At the PBE level, Co3Rh (P-6m2) shows a magnetic moment per formula unit of 5.56 μB.
According to rev-vdW-DF2, VSnS3Se (Pm) (remark: another spin order may be lower) has a net magnetic moment of 0.60 μB/formula unit.
According to r2SCAN+rVV10, RbTiSe2 (C2/c) (remark: the magnetic order is undecided) has a total spin moment of 0.00 μB per formula unit.
At the r2SCAN level, FeGaAl (Pmmm) (remark: other calculations of this phase find no net moment) shows a magnetic moment of 1.41 μB per formula unit.
At the r2SCAN+rVV10 level, TlCoUSe3 (Cmcm) shows a magnetic moment of 0.00 μB per formula unit.
According to r2SCAN+rVV10, Pt2CuZn (I4/mmm) has a magnetic moment of 0.00 μB per formula unit.
At the r2SCAN+rVV10 level, K2MgTiS4 (Fddd) shows a total magnetic moment of 0.00 μB/formula unit.
According to MGGAC, TiAg6Al (Pmm2) (remark: another spin order may be lower) has a total magnetic moment per formula unit of 0.86 μ_B.
At the HSEsol level, HgAl2Se4 (I-42m) shows a total spin moment of 0.00 μB per formula unit.
At the r2SCAN+U level, Cr2VO6 (Pbcn) shows a total magnetic moment of 5.00 μB per formula unit.
According to r2SCAN, BaTeS3 (R3m) has a total magnetic moment of 0.00 μB/formula unit.
At the r2SCAN+rVV10 level, Cu2Al2Si5Se10 (C2) shows a magnetic moment per formula unit of 0.00 μB.
At the r2SCAN level, LiZr2TaC2O2 (R-3m) shows a magnetic moment of 0.00 μB/formula unit.
At the r2SCAN+rVV10 level, Cs2MgInBr6 (Fm-3m) shows a magnetic moment of 0.00 μB/formula unit.
At the r2SCAN level, Ca2Nb3O6I (P-3c1) shows a total magnetization of 0.00 μB per formula unit.
According to r2SCAN+rVV10, metaarsenic acid (HAsO3) (P4_2nm) has a magnetic moment of 0.00 μB/formula unit.
According to r2SCAN, perovskite YRuO3 has a magnetic moment of 0.00 μB/formula unit.
At the vdW-DF-cx level, MgHg2 (R3m) shows a net magnetic moment of 0.00 μB/formula unit.
At the r2SCAN level, Sc16Ge7Si6 (P2/m) (remark: the magnetic order is undecided) shows a magnetic moment of 4.16 μB per formula unit.
At the r2SCAN level, BaY2Si2O7F2 (P-1) shows a net magnetic moment of 0.00 μB/formula unit.
At the TASK level, CoPt3Ni4 (P4/mmm) shows a total magnetization of 6.41 μB per formula unit.
According to r2SCAN+rVV10, K5TlBi4S10 (R-3m) has a total spin moment per formula unit of 0.00 μB.
According to r2SCAN+rVV10, K2PaUS6 (P4/mmm) has a magnetic moment per formula unit of 0.00 μB.
At the r2SCAN level, Sc4B (Cmcm) shows a magnetic moment per formula unit of 0.32 μB.
At the r2SCAN+U level, MgMnO2 (Pmmn) shows a total spin moment per formula unit of 0.00 μB.
At the r2SCAN level, Li2AgGe2 (I4_1/amd) shows a magnetic moment of 0.00 μB per formula unit.
At the r2SCAN+rVV10 level, Rb3(PF6)2I (R-3c) shows a total magnetic moment of 0.00 μB per formula unit.
According to r2SCAN+U, CdCrO3 (P-1) has a magnetic moment of 2.0 μB per formula unit.
At the r2SCAN+rVV10 level, Ga6Al7Sb13 (R3) shows a total magnetization of 0.00 μB per formula unit.
At the r2SCAN+U level, monoclinic zinc tungstate shows a total magnetic moment per formula unit of 0.00 μ_B.
According to r2SCAN+rVV10, YThCCl2 (P3m1) has a total magnetic moment per formula unit of 0.00 μ_B.
At the HSE06 level, AgCdI3 (Cc) shows a total magnetic moment of 0.00 μB/formula unit.